Computed values

[r²SCAN] La2Mn2O3Se2 (I4/mmm), (101) surface, ending in La over O and, on the other side, ending in MnO over La: mean surface energy γ = 0.90 J/m2, average isotropic surface stress (positive = tensile) = 1.2 N/m
[r²SCAN] byströmite (MgSb2O6): elastic constant C11 = 254 GPa, elastic constant C12 = 155 GPa, elastic constant C13 = 119 GPa, elastic constant C33 = 411 GPa, elastic constant C44 = 107 GPa, elastic constant C66 = 200 GPa